Computed values

At the r²SCAN+U level, NiV<sub>3</sub>O<sub>8</sub> (space group C2, monoclinic) shows a field gradient Vzz (Ni) of -5.07 ×10²¹ V/m², a field gradient's asymmetry (Ni) of 0.85, a quadrupole coupling size (Ni) of 19.9 MHz and a highest NQR line (Ni) of 11.1 MHz.
According to r2SCAN, Dy<sub>2</sub>Hg<sub>3</sub>Sn<sub>3</sub> (space group Pmmm, orthorhombic) has a shear modulus of 21 GPa and a Young's modulus of 57 GPa.